Calculated properties

| Crystal | Symmetry | System | Functional | Surface formation energy [J m-2] |
|---|---|---|---|---|
| (102)-oriented tetragonal AlAs2AuLi2 surface | I-42d | - | r2SCAN meta-GGA | 0.57 |
| (111)-oriented monoclinic ReTi2Zr6 surface | C2/m | - | r2SCAN meta-GGA | 1.80 |
| (201)-oriented monoclinic Ge4InNi2Tm4 surface | C2/m | terminated by Tm over Ge | r2SCAN meta-GGA | 1.30 |
| (20-21)-oriented wurtzite indium nitride surface | - | - | r2SCAN meta-GGA | 1.73 |